crystal	space group	system	method	remark	result	experiment
orthorhombic Mo3Ge2Si4(0 1 0) surface	Fmmm, no. 69	-	r²SCAN	-	surface energy γ 2.0 J m⁻²	-
tetragonal LaRhPdSnSb	P4/nmm, no. 129	-	r²SCAN	-	μ_0M_s 0.043 T; degree of spin polarisation at the Fermi energy 7 %	-
orthorhombic cesium plutonium fluoride Cs2Pu2F7	Cmmm, no. 65	-	r2SCAN+U	-	Cs 5p orbital occupancy per atom 5.9; centroid of the occupied Cs 5p PDOS (E_F = 0) -11.10 eV; Pu 6d orbital occupancy per atom 0.8; centroid of the occupied Pu 6d PDOS (E_F = 0) -7.89 eV; Pu 5f orbital occupancy per atom 5.6; centroid of the occupied Pu 5f PDOS (E_F = 0) -1.48 eV	-
C15 HfCo2	Fd-3m	(111) surface, ending in Hf over Co	r²SCAN	-	electron work function 3.9 eV	-
olivine manganese(III) phosphate	-	-	r2SCAN+U	-	calculated E_gap 1.5 eV	-
P63/mmc Re(10-10) on P-421m BaTe3(100)	-	-	r2SCAN+rVV10	-	shortest interatomic distance across the interface 2.65 Å; interface dipole potential step ΔV -0.50 eV	-
hexagonal zirconium diiodide	P63/mmc, no. 194	-	HSE06+D3	-	calculated E_gap 0.9 eV	ZrI2 (α (β-MoTe2 type), P21/m): band gap 0.1 eV (approximate, electrical)
hexagonal PtMo2Se4Te2	P-6m2, no. 187	-	PBEsol+DMFT	-	maximum long-time d-shell magnetic moment in the paramagnetic phase 0.000 μ_B; instantaneous d-shell moment (maximum over sites) 1.767 μ_B; quasiparticle mass enhancement 1.012	-
hexagonal LaCo6Sn6 intermetallic	P6/mmm, no. 191	-	r²SCAN	metallic, and in good metals electrons carry most of the heat	bulk modulus divided by modulus of rigidity 1.75; longitudinal acoustic velocity 4.64 km s⁻¹; shear-wave speed c_s 2.64 km s⁻¹; average speed of sound 2.94 km s⁻¹; Θ_D 338 K; glass limit of κ_lat 0.82 W/(m K)	-
Mg2Pd2Au	Cmc21	-	r²SCAN	-	N(E_F) with SOC 0.26 per eV per atom	-
Ta2V2C3	C2/m	(001) surface, 5.0 Å film	r²SCAN	-	average nearest-neighbor distance 2.024 Å; height difference between the highest and lowest nuclei in the film 3.256 Å; smallest interatomic separation 1.928 Å	-
monoclinic YGeF7	P21/c, no. 14	-	r²SCAN	-	band center of the strongest IR absorption 608 cm⁻¹; IR intensity of the most intense mode 355 km/mol; IR intensity summed over all modes 2750 km/mol; highest LO frequency of the IR-active modes 696 cm⁻¹	-
tetragonal radium selenide RaSe3	P-421m, no. 113	-	r2SCAN+rVV10	-	first-neighbor distance r(Se–Se) 2.38 Å; shortest Ra–Se distance 3.43 Å	-
rhombohedral strontium lanthanum yttrium oxide Sr3LaY3O9	R3, no. 146	constrained to the Ba3LaY3O9 lattice	r²SCAN	-	lowest optical phonon frequency at Γ (imaginary shown as negative) 32.65 cm⁻¹; mean high-frequency relative permittivity 3.668; static refractive index n(0) averaged over directions 1.915; extraordinary minus ordinary refractive index 0.015	-
hexagonal platinum chromium oxide Pt3CrO8	P63mc, no. 186	-	r²SCAN	-	shortest Cr–O distance 1.93 Å; shortest Pt–O distance 2.00 Å	-
okayamalite (Ca2SiB2O7)	-	Al substituting for Si	r2SCAN with HSE06 band edges	further charges may be stable	zero-phonon transition energy for electron capture by the q = 0 defect 6.41 eV; reorganization energy for electron capture by the q = 0 defect 1.32 eV; mean energy of the phonons coupled to electron capture by a center of charge 0 90 meV; lower limit on the Huang–Rhys factor for electron capture by a center of charge 0 14.7; classical electron capture barrier for charge state 0 4.90 eV; luminescence band maximum for radiative capture of an electron by the defect with charge 0 5.09 eV	-
monoclinic CoBi3 intermetallic	P21/c, no. 14	(0 1 1) facet, terminated by Bi over Bi and Bi	r2SCAN+rVV10	-	local moment on the cobalt atoms nearest the surface 0.63 μ_B	-
tetragonal Cu2AsS4	I-42m, no. 121	-	r²SCAN	-	magnetic moment 0.1 Bohr magnetons per atom	-
Ag2ZnIn	Fm-3m	-	r2SCAN+rVV10	-	magnetic moment 0.0 Bohr magnetons per atom	-
SrCu4Sn	F-43m	-	r²SCAN	-	calculated direct gap E_g^dir 0.91 eV; calculated E_gap with SO coupling 0.18 eV	-
CuInZrSe2S	Cmcm	-	r²SCAN	-	C11 103 GPa; C12 20.0 GPa; C13 14.9 GPa; C22 55.0 GPa; C23 15.8 GPa; C33 131 GPa	-
tetragonal magnesium copper arsenide MgCu4As2	P42/mnm, no. 136	-	r²SCAN	-	ΔE_f -0.1 eV per atom	-
triclinic C16H8N4O4	P-1, no. 2	-	r2SCAN+rVV10	-	N 2p orbital occupancy per atom 3.4; occupied N 2p band centre relative to the VBM -4.14 eV	-
tetragonal rubidium potassium copper selenide RbK2CuSe2	I4/mmm, no. 139	-	GGA-PBEsol	-	mean high-frequency relative permittivity 3.516; photon energy at which the absorption coefficient reaches 10 μm⁻¹ 3.041 eV; spectral reflectance at 589 nm 14.40 %; optical constant n at 589 nm 2.223; 589 nm extinction coefficient 0.024; optical constant n at 193 nm 1.290	-